First-principles data

* rhombohedral Y2Pt2Zn15 in R-3m: DFT-r2SCAN states at the Fermi level per eV per atom of its element (Y 4d) 1.12, states at the Fermi level per eV per atom of its element (Pt 5d) 0.27, states at the Fermi level per eV per atom of its element (Zn 3d) 0.010
* γ-CuMoO4, substitutional nitrogen on the oxygen site (site 6 of 12), 1 in every 24 substituted: r2SCAN0 (remark: doubtful) theoretical widest gap near the Fermi level 1.828 eV
* orthorhombic Ti6MoAl5 in Cmmm: DFT-r2SCAN log moment slope with log volume 9.14, hydrostatic bulk modulus 129 GPa
* monoclinic Sn2TeSe6 in C2/m, negative charge carriers (e⁻): HSE06 + SOC highest power factor over relaxation time (300 K) 9.8 ×10¹⁰ W/(m K² s), highest power factor over relaxation time (600 K) 29 ×10¹⁰ W/(m K² s), highest power factor over relaxation time (900 K) 47 ×10¹⁰ W/(m K² s)